At the TPSS level, orthorhombic Fe2CoNi in Pmmm, #47 shows a total spin moment of 7.27 μB per formula unit. At the PBEsol+SOC level, cubic WCo4Pt in F-43m, #216 (remark: another spin order may be lower) shows a magnetic moment of 2.55 μB per formula unit. At the r²SCAN level, monoclinic BaMn2N2 in P2_1/c, #14 shows a total spin moment of 0.00 μB/formula unit. At the AM05 level, Co6Zn2BN in P4/mmm (remark: another spin order may be lower) shows a total spin moment of 2.52 μB per formula unit. According to MS0, tetragonal BaCo2Pb2 in I4/mmm, #139 (remark: another spin order may be lower) has a magnetic moment of 3.50 μB per formula unit. According to r²SCAN, GdZrNi2As2 in P63/mmc (remark: the magnetic order is undecided) has a net magnetic moment of 0.00 μB per formula unit. According to r²SCAN, orthorhombic Pb2OSe in Pmmn, #59 has a magnetic moment of 0.00 μB per formula unit. According to r²SCAN, monoclinic Mg3Be8Al6Ge2N16 in C2/m, #12 has a net magnetic moment of 0.00 μB/formula unit. According to TASK, CrO in P42/mmc has a magnetic moment per formula unit of 0.00 μB. At the GGA-PBEsol level, tetragonal SmTi2AlN in P4/mmm, #123 (remark: another spin order may be lower) shows a net moment of 6.02 μB/formula unit. At the r2SCAN+rVV10 level, cubic In3GaSb4 in P-43m, #215 shows a total spin moment per formula unit of 0.00 μB. At the r²SCAN level, KNb24C12O8 in P-3m1 shows a net magnetic moment of 0.00 μB per formula unit. At the r2SCAN+U level, tetragonal Mg30CoVO32 in P4/mmm, #123 shows a total spin moment per formula unit of 0.00 μB. According to HSEsol, tetragonal BaSrO2 in I4_1/amd, #141 has a total magnetic moment per formula unit of 0.00 μB. At the r²SCAN level, trigonal KAg2FeV2O8 in P-3, #147 shows a magnetic moment per formula unit of 0.00 μB. According to r2SCAN+D3, cubic EuIG (Eu3Fe5O12) in Ia-3d, #230 has a total magnetization per formula unit of 13.0 Bohr magnetons. According to r²SCAN, monoclinic GdTiO3Cl in C2/m, #12 (remark: the magnetic order is undecided) has a total magnetic moment of 0.00 μB per formula unit. According to r2SCAN+rVV10, MoSbO5 in Cc has a magnetic moment of 0.00 μB per formula unit. According to r²SCAN, MgZnS2 in P-4m2 has a total magnetic moment of 0.00 μB per formula unit. At the r²SCAN level, monoclinic Co16Al15B in P2/c, #13 shows a net moment per formula unit of 0.00 μB. At the r²SCAN level, BaV2F6 in P-31m (remark: not the ground state) shows a total magnetic moment of 6.00 μB/formula unit. At the r²SCAN level, monoclinic BaSr5Nb36O96 in C2, #5 shows a total spin moment per formula unit of 0.00 μB. At the r²SCAN level, delafossite AgRhO2 in R-3m shows a M_tot of 0.00 μB per formula unit. According to PBEsol+SOC, rhombohedral KReBr6 in R-3, #148 (remark: another spin order may be lower) has a total magnetic moment of 1.84 μB/formula unit. At the GGA-PBE level, CoFePd3Ni3 in P-4m2 (remark: another spin order may be lower) shows a net magnetic moment of 7.99 μB/formula unit. At the r²SCAN level, trigonal Cd2SnGe2Te3Se2 in P3m1, #156 shows a net magnetic moment of 0.00 μB per formula unit. At the r2SCAN+D4 level, triclinic HgGe15Si16S48 in P1, #1 shows a magnetic moment per formula unit of 0.00 μB. According to r2SCAN+rVV10, orthorhombic LaRuCN in Pmmm, #47 has a total spin moment per formula unit of 0.00 μB. According to r²SCAN, orthorhombic Ho3Ir3Ga8 in Immm, #71 (remark: 4f moments left out) has a total magnetic moment of 0.00 μB per formula unit. At the r²SCAN level, tetragonal Al2SiS in I-42d, #122 shows a magnetic moment of 0.00 μB per formula unit. According to r2SCAN+U, triclinic Y2CuGe4O12 in P-1, #2 (remark: the magnetic order is undecided) has a total spin moment per formula unit of 1.00 μB. According to r2SCAN+rVV10, monoclinic MnCrS2 in C2/m, #12 has a net magnetic moment of 0.00 μB/formula unit.